* In3MoO7 [P21]: r2SCAN+U and HSE06 largest longitudinal e 2.39 C/m², largest longitudinal d 13.0 pC/N, largest shear d 21.3 pC/N, size of hydrostatic d 11.2 pC/N, largest longitudinal g 35.3 mV m/N, largest thickness coupling k2 6.8 %
* BaGa2I6 [P42/m]: an estimate of Ce³⁺'s light (r2SCAN+U ΔSCF and a learned potential's force constants, scaled to measurement) estimated energy of Ce³⁺'s 5d-4f emission 3.07 eV
* zircon-type samarium vanadate, at 600 K: r2SCAN frequency below which heat is carried in 100 nm grains (50%) 72 cm-1, frequency below which heat is carried in 100 nm grains (90%) 309 cm-1
* CrS [C2/c]: HSE06+D3 (remark: D3 may have made this false) calculated band gap 1.60 eV
* NaSb2 (sodium antimonide) [C2/m]: r2SCAN+rVV10 volume 30.5 Å³/atom
* Ag(110) contact to 1L-ZrS2: r2SCAN+rVV10 unrelaxed work of separation 0.934 J/m², spacing 2.282 Å, work function of the contact 4.148 eV, change of vacuum level on adding the sheet 1.084 eV
* Rb2CdH4 (rubidium cadmium hydride) [Pnma]: r2SCAN distance to the next valence band 0.00 eV
* Ti2V2CN3 [Cmmm], +2.4% uniaxial strain along [001]: TM density of states within about 0.2 eV of the Fermi level 0.493 states/eV per atom
* Ca3ZnO4 [Pmn21]: HSE06 calculated widest gap near the Fermi level 3.976 eV, calculated gap between filled and empty levels 3.976 eV
* Rb3Bi3Te2SSe3 [Cm], on the lattice of K3Bi3Te2SSe3: HSE06 (remark: without LO-TO splitting) highest zone-center phonon 213 cm-1
* In7PAs6 [R3m], at 2 GPa: r2SCAN lowest optical phonon at the zone centre (negative if imaginary) 25.64 cm⁻¹
* SbNSe [P21/c]: rVV10 (remark: doubtful) lattice constant a 8.626 Å